First-principles data

Compound	Symmetry	Case	experimental value	Theory	Remark	Result
(10$\bar{1}$0) CaAs$_{2}$O$_{6}$ surface	P$\bar{3}$1m, No. 162	2 O termination above As, from the bulk band edges	-	r2SCAN meta-GGA	-	surface ionization potential 9.2 eV
Mg3RhIn4	I4/mmm	-	-	r2SCAN meta-GGA	-	ρ × λ (worst axis) 20.4 ×10⁻¹⁶ Ω m²
Li$_{2}$PtH$_{6}$	Fm$\bar{3}$m, No. 225	lithium self-interstitial ($\mathrm{Li_{i}}$), in equilibrium with the host's decomposition products	-	r2SCAN with HSE06 band edges	-	ΔE$_{f}$(q = +1) with the Fermi energy at the VBM -2.55 eV; ΔE$_{f}$(q = 0) with the Fermi energy at the VBM 1.31 eV
Sr$_{3}$NiRu$_{2}$O$_{9}$	P$\bar{3}$m1, No. 164	-	-	r2SCAN+U	-	electron effective mass m* 6.60 m_0
C4H3KN2O2S	P2/c	-	-	r2SCAN+rVV10	-	K/μ 2.18; longitudinal wave speed c$_{L}$ 4.56 km/s; transverse acoustic velocity 2.43 km/s; average elastic wave velocity v$_{m}$ 2.72 km/s; T$_{Debye}$ 357 K; glass limit of κ$_{lat}$ 1.0 W/(m·K)
CaSi(BO3)2	R-3	Al on Si's site	-	r2SCAN with HSE06 band edges	-	full width at half maximum of the emission band at 300 K for electron capture at charge 0 0.88 eV
CaO	P63/mmc	P substituting for O, 1 in 16	-	DFT (PBEsol)	-	net spin magnetization integrated over the cell 1 μ_B; maximum local spin moment 0.512 μ_B
ordered Hg$_{0.75}$Zn$_{0.25}$S	R3m, No. 160	-	-	PBEsol+D3(BJ)	without LO-TO splitting	highest phonon wavenumber at q = 0 (without LO–TO splitting) 338 cm⁻¹
SrPtTeO$_{6}$	P312, No. 149	-	-	HSE06 hybrid DFT	-	computed bandgap 4.1 eV
TiNiRhGe	I-4m2	-	-	r2SCAN meta-GGA	-	magnitude of the Ge quadrupole coupling constant 31.5 MHz; maximum germanium nuclear quadrupole resonance (NQR) frequency 5.25 MHz
fcc Ar	Fm-3m	-0.8% biaxial strain in the (111) plane	unstrained Ar (solid, Fm-3m): electron mass 0.45 m_e (from Wannier series of methyl iodide impurity, impurity absorption spectra)	GLLB-SC	-	electron effective mass m* 0.64 m_0
SrCa$_{2}$TeSe$_{2}$	Cm, No. 8	-	-	mBEEF	doubtful: it includes the strain energy of another functional's geometry	ΔH$_{f}$ -2.1 eV/atom